Computed values

Within r2SCAN, with independent particles, Fe5Al4Si (space group R-3m) (gap: HSE06, wavelength: 365, period: 100, width: 30, height: 150) is found to have a film's refractive index n at 365 nm of 1.94 and a film's extinction coefficient k at 365 nm of 2.05.